| Compound | Space group | Theory | Result |
|---|---|---|---|
| Cr2 Mo5 V5 | C2/m | r2SCAN | nearest neighbours (V–Mo) 2.58 Å; nearest neighbours (V–Cr) 2.59 Å; nearest neighbours (Mo–Mo) 2.60 Å; nearest neighbours (Mo–Cr) 2.61 Å |
| B1 Li1 Ra1 S3 | P2$_{1}$/c | r2SCAN | nearest neighbours (B–S) 1.81 Å; nearest neighbours (Li–S) 2.44 Å; nearest neighbours (Ra–S) 3.25 Å |
| Na3Au(S2O3)2·2H2O | P21/c | r2SCAN | nearest neighbours (H–O) 0.97 Å; nearest neighbours (S–O) 1.47 Å; nearest neighbours (S–S) 2.07 Å; nearest neighbours (Au–S) 2.28 Å; nearest neighbours (Na–O) 2.33 Å |
| Be1 O4 Y2 | Pnma | r2SCAN | nearest neighbours (Be–O) 1.53 Å; nearest neighbours (Y–O) 2.21 Å |
| Pt1 Sb1 Sr1 | P6$_{3}$/mmc | r2SCAN+rVV10 | nearest neighbours (Pt–Sb) 2.60 Å; nearest neighbours (Sr–Pt) 3.46 Å |
| In1 Pd5 Se1 | P4/mmm | r2SCAN | nearest neighbours (Pd–Se) 2.56 Å; nearest neighbours (Pd–In) 2.82 Å; nearest neighbours (Pd–Pd) 2.82 Å |
| LaYTi | P4/nmm | r2SCAN | nearest neighbours (Ti–Ti) 2.78 Å; nearest neighbours (Y–Ti) 3.18 Å; nearest neighbours (La–La) 3.61 Å |
| Fe2 I8 Ni1 | C2/m | r2SCAN+U+rVV10 | nearest neighbours (Fe–I) 2.50 Å; nearest neighbours (Ni–I) 2.78 Å |
| Ba3Gd2O5Br2 | I4/mmm | r2SCAN | nearest neighbours (Gd–O) 2.16 Å; nearest neighbours (Ba–O) 2.76 Å; nearest neighbours (Gd–Br) 3.17 Å |
| Ca3 Ga3 Pt1 Si2 | P$\bar{6}$2m | r2SCAN | nearest neighbours (Ga–Si) 2.68 Å; nearest neighbours (Pt–Ga) 2.72 Å; nearest neighbours (Ca–Pt) 2.91 Å |
| Y2GeP | Cmcm | r2SCAN | nearest neighbours (Y–P) 2.71 Å; nearest neighbours (Ge–Ge) 2.72 Å |
| C$_{13}$H$_{17}$NO$_{3}$ | Cc | r2SCAN+rVV10 | nearest neighbours (H–O) 0.97 Å; nearest neighbours (H–N) 1.02 Å; nearest neighbours (C–H) 1.08 Å; nearest neighbours (C–O) 1.22 Å; nearest neighbours (C–N) 1.34 Å; nearest neighbours (C–C) 1.39 Å |
| Cr4 In1 Li1 S8 | F$\bar{4}$3m | r2SCAN | nearest neighbours (Cr–S) 2.38 Å; nearest neighbours (Li–S) 2.42 Å; nearest neighbours (In–S) 2.46 Å |
| Br6 K1 La1 Tl2 | P2$_{1}$/c | r2SCAN+rVV10 | nearest neighbours (La–Br) 2.94 Å; nearest neighbours (K–Br) 3.20 Å; nearest neighbours (Tl–Br) 3.22 Å |
| Ba2BiNbO6 | C2/m | r2SCAN | nearest neighbours (Nb–O) 2.00 Å; nearest neighbours (Bi–O) 2.34 Å; nearest neighbours (Ba–O) 2.70 Å |
| Gd1 La2 Sb3 | P$\bar{3}$m1 | r2SCAN+rVV10 | nearest neighbours (Gd–Sb) 3.15 Å; nearest neighbours (La–Sb) 3.25 Å |